Computed values

At the DFT-PBEsol level, In3Au6Sb2 in P21/c shows a cell volume V (Z = 2) of 469.8 Å³ and a volume per atom of 21.35 Å³.
At the PET-OMat-S (machine-learned potential) level, AlPtNiTi in F-43m shows a cell volume (Z = 4) of 226.6 Å³.
At the PET-OMat-S (machine-learned potential) level, VCsSSe2 in P-1 shows a volume of the conventional unit cell of 312.9 Å³ and a number of atoms in the cell of 10.
According to DFT-r2SCAN, B2 PdAl in Pm-3m has a unit cell volume of 28.38 Å³ and a number of formula units Z of 1.
At the DFT-r2SCAN level, Pd4Sr2LiAs3 in P-4m2 shows a volume of the conventional unit cell of 194.2 Å³, a number of formula units Z of 1 and a volume per atom of 19.42 Å³.
At the PBE+D3(BJ) level, GaTe in P63mc shows a cell volume V (Z = 8) of 478.1 Å³.
At the DFT-PBE level, KLaZr2O6 in Amm2 shows a unit cell volume of 290.2 Å³, a number of formula units Z of 2 and a volume per atom of 14.51 Å³.
At the DFT-PBE level, K3CsI4 in Pm-3m shows a conventional cell volume of 405.0 Å³ and a number of formula units Z of 1.
According to r2SCAN+rVV10, CuIn5Te8 in P-4 has a unit cell volume (14 atoms) of 474.3 Å³ and a volume per atom of 33.88 Å³.
At the DFT (LDA) level, Rb2ZnCl2Br2 in I4/mmm shows a cell volume V (14 atoms) of 389.2 Å³.
At the TPSS level, face-centered cubic copper shows a unit cell volume (4 atoms) of 46.13 Å³.
According to DFT-r2SCAN, B2O3 (boron trioxide) in P42/mnm has a unit cell volume (Z = 4) of 167.6 Å³.